Simulation summary

Crystal & Symmetry & Theory & Remark & Result \\
\hline
Cs2NaLi3Bi2 & R3m & r²SCAN+rVV10 & - & cell volume V (hexagonal axes, 24 atoms) 824.6 Å³ \\
tetragonal In1 Pd2 Zn1 & P4/mmm, tetragonal & DFT (PBEsol) & - & conventional cell volume (Z = 1) 61.70 Å³ \\
trigonal Ba1 Br6 K2 Mn1 & P-3m1, trigonal & MACE-MPA-0 (machine-learned potential) & - & unit-cell volume (10 atoms) 418.7 Å³ \\
ZrTiCl5F & I4mm & DFT (r2SCAN) & not the ground state & unit cell volume (16 atoms) 443.2 Å³; volume per atom 27.70 Å³ \\
cubic Mg2 Se4 Sn1 & Fd-3m, cubic & r²SCAN+rVV10 & - & unit cell volume 1371 Å³; number of formula units Z 8 \\
hexagonal B1 C7 Ca1 & P-6m2, hexagonal & DFT (PBEsol) & - & conventional cell volume 96.84 Å³; number of formula units Z 1 \\
Ba4MnRe2O12 & R-3m & DFT (r2SCAN) & - & volume of the unit cell (hexagonal axes, 57 atoms) 796.9 Å³ \\
monoclinic Co3 In2 O8 & C2/m, monoclinic & DFT (r2SCAN) & - & cell volume V 269.9 Å³; number of atoms in the cell 26 \\
trigonal S4 Sn1 W1 & P-3m1, trigonal & rev-vdW-DF2 & - & unit-cell volume 243.3 Å³; number of atoms in the cell 12 \\
tetragonal Ga4 La1 Y1 & I-4m2, tetragonal & DFT (r2SCAN) & - & unit cell volume 268.1 Å³; number of formula units Z 2; volume per atom 22.34 Å³ \\
cubic Co1 Mo1 O6 Sr2 & Fm-3m, cubic & r²SCAN+U & - & conventional cell volume (40 atoms) 496.4 Å³ \\
rhombohedral Fe8 Ir1 Nb3 & R3m, rhombohedral & DFT (r2SCAN) & - & volume of the conventional unit cell (hexagonal axes) 478.4 Å³; number of atoms in the cell 36 \\